Compound & Space group & Functional & Result & experimental value \\
\hline
B1 AlN & - & DFT-LDA & longitudinal sound speed in the polycrystalline material 11.94 km s⁻¹; polycrystalline transverse sound velocity 7.583 km s⁻¹; Θ_D (elastic) 1236 K & AlN (P63mc): longitudinal speed of sound = 11350 m/s, Debye temperature = 1150 K (298 K); AlN (wurtzite, P63mc): transverse speed of sound = 6333 m/s \\
tetragonal Zr₂BiSb₂ & P4/mbm, tetragonal & r²SCAN & Im ε_inter at ħω = 0.5 eV 42; Im ε_inter at ħω = 0.75 eV 33; Im ε_inter at ħω = 1 eV 30; Im ε_inter at ħω = 1.25 eV 25; Im ε_inter at ħω = 1.5 eV 23; Im ε_inter at ħω = 2 eV 19 & - \\
LaPt3Ge & I4mm & r²SCAN & magnitude of the Ge quadrupole coupling constant 30.4 MHz; highest NQR transition frequency for Ge 5.07 MHz & - \\
rhombohedral Zn₂FeV₃O₈ & R3̄m, rhombohedral & HSE & calculated VBM–CBM gap 2.18 eV & - \\